| crystal | symmetry | case | method | remark | result |
|---|---|---|---|---|---|
| Ca2Bi3 | Immm | - | r²SCAN+rVV10 | - | absorption of a small sphere in water (400 to 700 nm) 11 μm²/μm³; absorption of a small sphere in water (700 to 1350 nm) 3.1 μm²/μm³ |
| Mn3Al2Ge | C2/m | - | r²SCAN | - | bulk modulus 104 GPa |
| Sr3CoPtO6 | C2/c | - | HSE06 | - | sizes of the largest moments within atomic spheres (Co) 2.63 μB |
| Sr2Ni3Zn2 | C2/m | - | r²SCAN | - | volume 20.8 Å³ per atom |
| Y4S4TeSe | C2/m | - | r²SCANh+SOC | - | energy of mixing from Y2S2Se and Y2S2Te in the Immm structure 12.11 meV/atom |
| CaCoRhGe2 | I-4m2 | - | r²SCAN | - | resistivity times mean free path along worst axis 23.8 ×10⁻¹⁶ Ω m² |
| Ga4AsPSb2 | R-3m | 2 + 2 superlattice | PBEsol | - | density of states within about 0.4 eV of the Fermi level 0.453 states/eV per atom |
| Rh2Zn11 | I-43m | - | r²SCAN | metallic, and in good metals electrons carry most of the heat | electronic thermal conductivity by Wiedemann Franz at 300 K 31 W/(m K); bulk over shear modulus 2.25; longitudinal sound speed 4.74 km/s; transverse sound speed 2.51 km/s; mean sound speed 2.80 km/s; Debye temperature 346 K; minimum lattice thermal conductivity 0.94 W/(m K) |
| TaMoVCrC2 | Pm | 2 + 2 superlattice | PBEsol | - | energy of formation -0.37 eV per atom |
| SnGe(PO4)2 | C2/m | - | r²SCAN | - | elastic constant (C44) 52.3 GPa; elastic constant (C55) 40.9 GPa; elastic constant (C66) 65.8 GPa; elastic constant (C15) -25.1 GPa; elastic constant (C25) -21.9 GPa; elastic constant (C35) -21.5 GPa |
| ZrNbTe4 | C2/m | - | r²SCAN+rVV10 | - | interband ε2 (3 eV) 7.1; interband ε2 (5 eV) 9.7 |
| MoWGe4 | Cmmm | at 12 GPa | r²SCAN | - | density of states within about 0.2 eV of the Fermi level 0.149 states/eV per atom |
| La6PtN4 | Cmcm | - | r²SCAN | - | energy above hull 33 meV/atom; cohesive energy 5.74 eV/atom; density 7.71 g/cm³; formation energy with spin-orbit coupling -1.331 eV/atom |
| SrNb8O14 | Pbam | - | r²SCAN | - | elastic constant (C44) 117 GPa; elastic constant (C55) 128 GPa; elastic constant (C66) 126 GPa |
| Pt3Cu3Ga2 | Pmmm | on the lattice of Ag3Cu3Ga2 | LDA | - | density of states within about 0.2 eV of the Fermi level 0.274 states/eV per atom |
| In4As3P | Pmm2 | - | r²SCAN+rVV10 | - | rms displacement along one axis at 0 K (In) 0.042 Å; rms displacement along one axis at 0 K (As) 0.042 Å; rms displacement along one axis at 0 K (P) 0.050 Å |
| silicon(II) sulfide | Cmc21 | - | AMSET without the carriers' screening of phonons (r²SCAN's bands fitted to HSE06's, with spin-orbit coupling) | - | share of polar phonons in the pure crystal's scattering of holes at 600 K 95 %; ratio of the best axis's peak power factor with holes at 600 K by AMSET to the worst axis's at that doping 8.0; peak power factor with holes at 600 K by AMSET along the best axis 20.8 μW/(cm K²); conductivity with 10¹⁹ holes per cm³ at 600 K by AMSET 35 S/cm; mobility with 10¹⁹ holes per cm³ at 600 K by AMSET 22 cm²/(V s) |
| RbPb2CeCl8 | P2/m | - | r²SCAN+U | - | electron density of states mass 13 m_e; effective density of conduction states at 300 K 1.1e+21 per cm³; distance to the next conduction band of its spin 0.00 eV; distance to the conduction bottom of the other spin 0.48 eV; hole density of states mass 20 m_e; effective density of valence states at 300 K 2.3e+21 per cm³ |
| aluminum fluoride (0001) (R-3c) with a tantalum pentoxide (100) (C2/c) overlayer | - | - | r²SCAN+rVV10 | - | work of separation 1.41 J/m²; shortest distance across 1.76 Å; interface dipole -1.94 eV |
| CaV3O8 | P21/m | - | r²SCAN+U | - | density 3.54 g/cm³; energy above competing phases 21 meV/atom |
| NaCdSb | Pnma | - | HSE06 + spin-orbit coupling | - | undoped Seebeck coefficient with scattering by density of states (300 K) -431 μV/K; undoped Seebeck coefficient with scattering by density of states (600 K) -309 μV/K; undoped Seebeck coefficient with scattering by density of states (900 K) -219 μV/K |
| K2TeBrCl5 | I4mm | -1.2% uniaxial strain along [100] | HSE06 | - | volume 31.3 Å³ per atom |
| W2NiPt | Pmmm | on the lattice of W2RuPt | HSE06 | - | computed band gap 0.00 eV |
| P63/mmc Nb2GaC(0001) on P-6m2 InSe(0001) | - | - | r²SCAN+rVV10 | - | shortest distance across 2.53 Å; interface dipole -0.22 eV |